Simulation summary

monoclinic calcium zinc arsenide (CaZnAs) (C2/m) was studied in r2SCAN meta-GGA, where its formation energy equals -0.86 eV per atom.
hexagonal Sr-Pd-Au compound SrPd3Au2 (P6/mmm) was studied in r2SCAN meta-GGA, where its shear modulus equals 45.4 GPa, its E-modulus equals 120 GPa, its Poisson's coefficient ν equals 0.32, its volumetric mass density equals 11.3 g/cc, its bulk modulus equals 111 GPa and its universal anisotropy factor AU equals 0.22.
tetragonal molybdenum dioxide was studied in r2SCAN+U, where its C11 equals 295 GPa, its C12 equals 221 GPa, its C13 equals 180 GPa, its C33 equals 481 GPa, its C44 equals 96.5 GPa and its C66 equals 226 GPa.
monoclinic ordered In0.5Al0.5S (Cm) was studied in TM (remark: doubtful: it includes the strain energy of another functional's geometry), where its formation energy equals -0.79 eV per atom.